Calculated properties

| Formula | Space group | Method | Width of hyperbolic range [eV] | Mean interband ε2 from 800 to 2500 nm |
|---|---|---|---|---|
| HoMgIn | P-62m | r2SCAN | 0.00 | 35 |
| Sr5In5Si | P-6m2 | r2SCAN | 0.00 | 29 |
| YSc2Ir3 | P4/mmm | r2SCAN | 0.00 | 49 |
| Ca2Ir5Ga4 | Fmmm | r2SCAN | 0.00 | 46 |